First-principles data

Crystal & Space group & Functional & Remark & Result \\
\hline
Br₂Zn & I4₁/acd, no. 142 & revPBE+D3 & - & unit-cell volume 2705 Å³; number of atoms in the cell 96 \\
Ag₂AsS₃ & Imm2, no. 44 & LDA & - & conventional cell volume 250.1 Å³; number of formula units Z 2 \\
B1 InSb & - & r²SCAN & - & unit cell volume 225.6 Å³; number of atoms in the cell 8 \\
MoRu₂W₃ & Cmmm, no. 65 & r²SCAN+SOC & - & conventional cell volume (12 atoms) 182.1 Å³ \\
Bi₃Cu₂O₁₄Sb₃ & R3̄m, no. 166 & r²SCAN & - & cell volume V (hexagonal axes) 838.2 Å³; number of formula units Z 3 \\
Cr₂O₇Tl₂ & R3m, no. 160 & r²SCAN & - & unit-cell volume (hexagonal axes) 749.8 Å³; number of atoms in the cell 66 \\
Pd2Mn2PtNi2 & Amm2 & GGA-PBEsol & not the ground state & volume of the conventional unit cell 368.4 Å³; number of atoms in the cell 28 \\
NiPtOCl2 & C2/c & MACE-MPA-0 (machine-learned potential) & doubtful: it relaxed to a cell whose proportions differ from the given one's by over 8% & unit-cell volume 428.4 Å³; number of atoms in the cell 20 \\
BaMgO₂ & P3₁21, no. 152 & r²SCAN & - & unit-cell volume (12 atoms) 203.7 Å³; volume per atom 16.97 Å³ \\
ScNbO4 & I41/a & GGA-PBE & - & volume of the unit cell (24 atoms) 269.2 Å³ \\
AgGaHg₂Te₄ & I4̄2m, no. 121 & PET-OMat-S (machine-learned potential) & - & unit cell volume (Z = 2) 548.3 Å³; volume per atom 34.27 Å³ \\
Sr2Pd & I4/mcm & r²SCAN+D3(BJ)-ATM & - & volume of the unit cell (12 atoms) 396.1 Å³; volume per atom 33.01 Å³ \\